DFT results

HSE gives the inner-shell 2p3/2 electrons of Mg atoms in magnesium mercury telluride (MgHg3Te4) (P-43m, cubic) a binding energy from the valence band top of 49.75 eV.
r²SCAN gives the inner-shell 2p electrons of S atoms in scandium(III) sulfide (Fddd, orthorhombic) (reference: 2H-TaS2, in space group 194) a binding energy from the valence band top of 160.27 eV, a binding energy shift of -0.54 eV, an initial state part of the shift of -1.16 eV and a screening part of the shift of 0.62 eV.
r²SCAN gives the Se 3d core level of Cd4TeSe3 (P-43m) (reference: 2H-NbSe2, in space group 194) a binding energy from the valence band top of 53.19 eV, a binding energy shift of 0.09 eV, an initial state part of the shift of -0.50 eV and a screening part of the shift of 0.59 eV.
r²SCAN gives the inner-shell 2p electrons of Al atoms in indium aluminum antimonide (InAlSb2) (I-42d, tetragonal) (reference: aluminium, in space group 225) a binding energy from the valence band top of 72.91 eV, a binding energy shift of 0.21 eV, an initial state part of the shift of -0.13 eV and a screening part of the shift of 0.35 eV.
HSE gives the inner-shell 3d5/2 electrons of Mo atoms in vanadyl molybdate (P4/n, tetragonal) a binding energy from the valence band top of 229.42 eV.
HSE gives the inner-shell 1s electrons of O atoms in tetragonal lanthanum vanadate (I4_1/amd, tetragonal) a binding energy from the valence band top of 526.30 eV.
r²SCAN predicts that the inner-shell 3d electrons of Sr atoms in perovskite BiO3Sr (reference: strontium, in space group 225) has a binding energy from the valence band top of 132.13 eV, a binding energy shift of -2.07 eV, an initial state part of the shift of -3.52 eV and a screening part of the shift of 1.46 eV.